Calculated properties

Compound  Space group  Functional  Remark  Result
MnCo3  P4/mmm  PBEsol  -  magnetic moment per formula unit 8.11 μB
triclinic C24H28Co2  P-1  r2SCAN+rVV10  -  net magnetic moment 0.00 μB/formula unit
SrLuFe2O5  P4/mmm  WC  another spin order may be lower  magnetic moment 7.07 μB/formula unit
FeSi  P21/c  r2SCAN  -  total magnetic moment per formula unit 0.00 μB
FeGa6Si2  P-62m  r2SCAN  -  magnetic moment per formula unit 0.00 μB
monoclinic Tl2PbGeS4  Cc  r2SCAN+rVV10  -  net magnetic moment 0.00 μB/formula unit
Be2NbN3  Pbcn  r2SCAN  -  magnetic moment per formula unit 0.00 μB
orthorhombic InCrSe3  Pnma  r2SCAN+rVV10  -  total magnetic moment 0.00 μB per formula unit
monoclinic K3SnTe3  P21/c  r2SCAN+rVV10  -  total spin moment 0.00 μB/formula unit
triclinic YNb3C3  P1  PBEsol  -  total spin moment 0.00 μB/formula unit
tetragonal PrSi  I41/amd  revTPSS  4f moments left out  total magnetic moment 0.00 μB/formula unit
YInHfTe5  P31m  r2SCAN+rVV10  -  total spin moment 0.00 μB per formula unit
orthorhombic Fe3CoPt3Ni5  Pmm2  PW91  another spin order may be lower  magnetic moment per formula unit 14.49 μB
rhombohedral Cu3Co3Te2O12  R-3  r2SCAN+U  -  magnetic moment 0.00 μB/formula unit
orthorhombic ScZrAl2  Pmma  r2SCAN  -  net magnetic moment 0.26 μB/formula unit
Cs2TiSiO5  C2  r2SCAN  -  net moment 0.00 μB/formula unit
Mn2Fe3Ga3  Pmmm  r2SCAN  -  magnetic moment 13.51 μB/formula unit
LiFe2MoO6  R3  r2SCAN  -  total magnetic moment per formula unit 0.00 μB
hexagonal Nb2InB  P63/mmc  r2SCAN  -  magnetic moment 0.00 μB/formula unit
PbAu2(CN)4  P4/mmm  r2SCAN  -  total spin moment 0.00 μB per formula unit
tetragonal NaLiNi3Ga5  P4/nmm  r2SCAN+rVV10  -  net magnetic moment 0.00 μB per formula unit
orthorhombic LaMg4Zn2  Pnnm  r2SCAN  -  total spin moment 0.00 μB per formula unit
hexagonal MnGa2  P6/mmm  rSCAN  -  net moment 0.00 μB/formula unit
cubic Fe12Mn3Ni  Pm-3m  AM05  another spin order may be lower  net magnetic moment 36.33 μB/formula unit